{"compound": "Hf2 S3 Ta1 Te3", "space_group": "Cm, #8", "system": "two-dimensional structure, 1 layer", "method": "rVV10", "energy of cleavage [J/m^2]": 0.38}
{"compound": "a-AlTaZrOx (Al:Ta:Zr = 44:40:16)", "method": "r²SCAN", "remark": "a learned potential made the glass", "static dielectric constant": 14.788}
{"compound": "V5W3", "space_group": "Cmmm", "method": "r²SCAN", "⟨q_Bader⟩(V) [e]": 0.51, "⟨q_Bader⟩(W) [e]": -0.85}
{"compound": "Cl3 Cs2 I1 Pt1", "space_group": "Amm2, #38", "method": "r2SCAN+rVV10", "n(Cs 5p) per atom summed over filled states": 6.0, "occupied Cs 5p band center relative to the valence band maximum [eV]": -7.35, "n(Pt 5d) per atom summed over filled states": 8.7, "occupied Pt 5d band center relative to the valence band maximum [eV]": -1.64, "n(I 5p) per atom summed over filled states": 5.4, "occupied I 5p band center relative to the valence band maximum [eV]": -1.56}
{"compound": "Al12 Mn1 Ru1", "space_group": "Amm2, #38", "method": "r²SCAN", "compression modulus [GPa]": 108}
{"compound": "Mn1 Pd2 Zn1", "space_group": "Pmmm, #47", "method": "r²SCAN", "largest sphere-integrated spin magnetisation [Bohr magnetons]": 4.11}
{"compound": "Dy3 Ga1 Ni1 S7", "space_group": "P6_3, #173", "system": "at 600 K", "method": "r²SCAN", "intragrain lattice thermal conductivity along a for a grain size of 100 nm [W/mK]": 0.69, "b-axis lattice thermal conductivity of a single 100 nm grain [W/mK]": 0.69, "grain-interior phonon thermal conductivity parallel to c at 100 nm grain size [W/mK]": 1.1}
{"compound": "Ag1 Bi1 Ca1", "space_group": "Pnma, #62", "method": "r2SCAN+rVV10", "ε″ (interband, 0.5 eV)": 2.9, "ε″ (interband, 0.75 eV)": 3.3, "ε″ (interband, 1 eV)": 4.8, "ε″ (interband, 1.25 eV)": 6.4, "ε″ (interband, 1.5 eV)": 9.0, "ε″ (interband, 2 eV)": 15}
{"compound": "Ru1 Sn4 Sr1", "space_group": "I4/mcm, #140", "method": "r²SCAN", "n(Ru 4d) per atom summed over filled states": 7.7, "centroid of the occupied Ru 4d PDOS (E_F = 0) [eV]": -1.95, "n(Sn 5s) per atom summed over filled states": 1.5, "centroid of the occupied Sn 5s PDOS (E_F = 0) [eV]": -6.97, "n(Sn 5p) per atom summed over filled states": 2.6, "centroid of the occupied Sn 5p PDOS (E_F = 0) [eV]": -2.86}
{"compound": "Cu1 Se4 Ta4 Te4", "space_group": "I-4m2, #119", "system": "neutral interstitial boron atom (B_i), 26-atom cell, from the pure elements", "method": "BEEF-vdW", "remark": "doubtful: it includes the strain energy of another functional's geometry", "defect formation energy [eV]": 1.58}
{"compound": "C6H10CoN2O8", "space_group": "C2/c, #15", "method": "r2SCAN+U+rVV10", "bandgap pressure coefficient α_P [meV/GPa]": -42.9, "calculated derivative of the band gap with respect to ln V [eV]": 1.25, "calculated dE_g^dir/d ln V [eV]": 0.76, "d(log moment)/d(log volume)": -0.01, "bulk modulus under hydrostatic loading [GPa]": 29.2}
{"compound": "Ti3V2Ga3", "space_group": "Immm", "method": "r²SCAN", "mean Ti Bader volume [Å^3]": 11.9, "mean V Bader volume [Å^3]": 13.6, "mean Ga Bader volume [Å^3]": 19.6}
{"compound": "C4 Hf3 Ta1", "space_group": "Pm-3m, #221", "method": "G0W0 from r2SCAN", "hot-electron lifetime at 2 eV (G0W0) [fs]": 9.6, "single-shot GW inelastic MFP of excited electrons at 2 eV [nm]": 7.4, "single-shot GW inelastic MFP of excited electrons at 5 eV [nm]": 1.4, "G0W0 hole lifetime at 2 eV [fs]": 18.9, "G0W0 hole inelastic mean free path at 2 eV [nm]": 14.5}
{"compound": "a-SiBOx (Si:B = 79:21)", "method": "r2SCAN+rVV10", "remark": "a learned potential made the glass; the cells have voids", "phonon heat capacity C_v(500 K) in the harmonic approximation [J/(g K)]": 1.01, "phonon heat capacity C_v(600 K) in the harmonic approximation [J/(g K)]": 1.08}
{"compound": "silver indium sulfide", "space_group": "P6_3mc, #186", "system": "(21-30) slab", "method": "r²SCAN", "E_surf [J/m^2]": 0.37}
{"compound": "Gd3Os2O10", "space_group": "P-1", "method": "r²SCAN", "DOS at the Fermi level [per eV per atom]": 0.20}
{"compound": "S1 Se2 Zr1", "space_group": "P2_1/m, #11", "system": "(001) slab", "method": "r2SCAN+rVV10", "E_surf [J/m^2]": 0.18}
{"compound": "S2 Sc3 Si1", "space_group": "Immm, #71", "system": "(103) slab", "method": "r²SCAN", "electron work function [eV]": 3.42}
{"compound": "amorphous Sb29Se71", "method": "r2SCAN+rVV10", "phonon heat capacity C_v(500 K) in the harmonic approximation [J/(g K)]": 0.269, "phonon heat capacity C_v(600 K) in the harmonic approximation [J/(g K)]": 0.270}
{"compound": "Ba4 O8 Sn1 W1", "space_group": "P4/mmm, #123", "method": "MACE-MPA-0 (machine-learned potential)", "frequency of the lowest Γ-point optical mode (negative values denote imaginary frequencies) [cm^-1]": 46.87}
{"compound": "Ge1 Mo3 Sn1 Ti3", "space_group": "R3, #146", "method": "PET-MAD-S 1.6 (machine-learned potential)", "VRH shear modulus G [GPa]": 86.94, "Young's modulus E in the Hill approximation [GPa]": 219.9, "C11 [GPa]": 270.0, "C12 [GPa]": 102.1, "C13 [GPa]": 96.81, "C33 [GPa]": 271.2}
{"compound": "amorphous Co–Ti–Ta–B alloy (63 at.% Co, 14 at.% Ti, 12 at.% Ta and 11 at.% B)", "method": "r²SCAN", "remark": "a learned potential made the glass", "volumetric mass density [g/cc]": 9.46}
{"compound": "Ca1 Cu1 Ga1", "space_group": "Imm2, #44", "method": "r²SCAN", "free-carrier plasma frequency [eV]": 3.89, "rms band velocity at the Fermi level [×10⁵ m/s]": 4.65, "product of resistivity and mean free path [×10⁻¹⁶ Ω m²]": 17.0, "smallest principal plasma frequency [eV]": 3.01, "largest principal plasma frequency [eV]": 4.49, "resistivity–mean free path product along the best axis [×10⁻¹⁶ Ω m²]": 14.2}
{"compound": "Ca2 In1 O6 Sb1", "space_group": "C2/m, #12", "method": "GGA-PBEsol", "mean electronic dielectric constant ε_∞": 4.328, "directionally averaged long-wavelength refractive index": 2.080}
{"compound": "Hf1 Sc2 Zr6", "space_group": "C2/m, #12", "method": "r²SCAN", "DOS at the Fermi level [per eV per atom]": 1.07}
{"compound": "B2 C1 Dy1 Rh2", "space_group": "I4/mmm, #139", "method": "r²SCAN", "n(Dy 5d) per atom summed over filled states": 1.7, "centroid of the occupied Dy 5d PDOS (E_F = 0) [eV]": -3.25, "n(Rh 4d) per atom summed over filled states": 8.2, "centroid of the occupied Rh 4d PDOS (E_F = 0) [eV]": -2.71, "n(B 2p) per atom summed over filled states": 2.4, "centroid of the occupied B 2p PDOS (E_F = 0) [eV]": -4.59}
{"compound": "F-43m InP(111)B on P63/mmc MnTe(0001)", "method": "r2SCAN+rVV10 with HSE06 band edges", "valence band offset of InP with respect to MnTe [eV]": -0.55, "conduction band offset of InP with respect to MnTe [eV]": -0.23}
{"compound": "Mg4 Sc1 Sr1", "space_group": "F-43m, #216", "method": "r²SCAN", "volume [Å^3/atom]": 26.9}
{"compound": "C18H15NO4", "space_group": "P-1, #2", "method": "r2SCAN + spin-orbit coupling", "valence-band spin-splitting energy [meV]": 0.00, "spin-splitting parameter α of the valence band [eV Å]": 0.00, "CB spin splitting [meV]": 0.00, "spin-splitting strength α in the conduction band [eV Å]": 0.00}
{"compound": "TlGeSbO6", "space_group": "P-31c", "method": "r²SCAN", "E above hull [meV atom⁻¹]": 0.0, "E_coh per atom [eV atom⁻¹]": 4.28, "crystal density [g/cc]": 7.67, "energy of formation including the spin-orbit interaction [eV atom⁻¹]": -1.419}
{"compound": "Mg2Cd2TeSe3", "space_group": "C2", "system": "In on Cd's site", "method": "the study of a defect (r2SCAN+rVV10, along one configuration coordinate)", "defect emission linewidth (FWHM) at room temperature [eV]": 0.46, "Huang-Rhys factor of the defect": 37.4}
{"compound": "orthorhombic inverse perovskite Sr3SiO", "system": "nitrogen substitutional on silicon (N_Si)", "method": "HSE06", "(+/0) thermodynamic transition level above the valence band edge [eV]": 0.41, "(+/0) thermodynamic transition level below the conduction band edge [eV]": 0.30}